Formula  Symmetry  System  Method  Remark  Calculated band gap Eg [eV]
orthorhombic Co2Sn  Pnma, No. 62  -  HSE06  -  0.00
tetragonal KMnP  P4/nmm, No. 129  -  HSE06  -  2.13
orthorhombic CuErS3Sr  Cmcm, No. 63  -  HSE06  4f levels left out  2.25
monoclinic BiO6RhRu  Pc, No. 7  -  r2SCAN+rVV10  -  0.00
monoclinic Cd4O8SiSn  P2/m, No. 10  -  HSE06  -  2.23
Sc2TeSe2  Immm  -  r2SCAN+rVV10  -  0.90
monoclinic Cl8Cs3Cu2Mn  P2_1/m, No. 11  -  HSE06  -  0.00
monoclinic Br8HfZr  C2, No. 5  -  HSE06  -  3.41
AcAsSe  P4/nmm  -  HSE06  -  0.00
tetragonal Cr4NiV5  P4/mmm, No. 123  (101) surface, 5.7 Å film  HISS  -  0.00
Mg3Pd2Ag3  P-62m  -  PBEsol  -  0.00
monoclinic N6SrW2Zr  C2/c, No. 15  -  HSE06  -  2.81